formula	space group	theory	result
Zr2S3Te	R-3m, No. 166	SevenNet-l3i5 (machine-learned potential)	unit-cell volume (hexagonal axes) 929.8 Å³; number of formula units Z 6
GeBi2Se2Te2	Imm2	DFT (PBEsol)	unit-cell volume 420.9 Å³; number of formula units Z 2
Li2SiSe3	Imm2, No. 44	r2SCAN meta-GGA	unit-cell volume 272.5 Å³; number of atoms in the cell 12; volume per atom 22.70 Å³
W3ReSi8 (tungsten rhenium silicide)	Cmmm, No. 65	r2SCAN meta-GGA	unit-cell volume (Z = 2) 319.4 Å³; volume per atom 13.31 Å³
LiIrS2 (lithium iridium sulfide)	P-3m1, No. 164	r2SCAN meta-GGA	unit-cell volume (Z = 1) 63.43 Å³
LiCa6Co(SeO3)8	I-4, No. 82	r2SCAN+U	unit-cell volume (80 atoms) 1279 Å³; volume per atom 15.99 Å³
TiTa2C3 (titanium tantalum carbide)	P-3m1, No. 164	DFT (PBE)	unit-cell volume 65.46 Å³; number of atoms in the cell 6
Ca2PbO4 (calcium orthoplumbate)	Pbam, No. 55	MACE-MPA-0 (machine-learned potential)	unit-cell volume (14 atoms) 200.3 Å³; volume per atom 14.31 Å³
Tl2AgI3 (thallium silver iodide)	R-3, No. 148	r2SCAN+rVV10	unit-cell volume (hexagonal axes, Z = 9) 1855 Å³; volume per atom 34.35 Å³
Ti3Fe2Os2Si (titanium iron osmium silicide)	R-3m, No. 166	r2SCAN meta-GGA	unit-cell volume (hexagonal axes) 314.2 Å³; number of atoms in the cell 24; volume per atom 13.09 Å³
Ni3ZnAl2	P4/mmm	r2SCAN+rVV10	unit-cell volume 69.52 Å³; number of formula units Z 1; volume per atom 11.59 Å³
HoCuSi (holmium copper silicide)	P6_3/mmc, No. 194	r2SCAN meta-GGA	unit-cell volume (6 atoms) 109.3 Å³